Calculated properties

formula, symmetry, experimental value, method, result
Ca2IrInC, "P4/mmm, no. 123", -, r²SCAN, average Bader volume of Ca 13.4 Å^3; average Bader volume of Ir 28.5 Å^3; average Bader volume of In 33.6 Å^3; average Bader volume of C 13.3 Å^3
CaAuCu, "Imm2, no. 44", -, GGA-PBEsol, lowest optical phonon frequency at Γ (imaginary shown as negative) 64.29 1/cm
C6H4Cl2CuN2S, "P21/m, no. 11", -, r2SCAN+rVV10, elastic stiffness C44 12.4 GPa; elastic stiffness C55 7.9 GPa; elastic stiffness C66 3.8 GPa; elastic stiffness C15 -0.4 GPa; elastic stiffness C25 -1.8 GPa; elastic stiffness C35 -5.7 GPa
vacancy-ordered double perovskite dipotassium hexabromoplatinate, -, "formation enthalpy -1040 kJ/mol (single crystal, 298 K)", r2SCAN+rVV10, heat of formation -1.1 eV/atom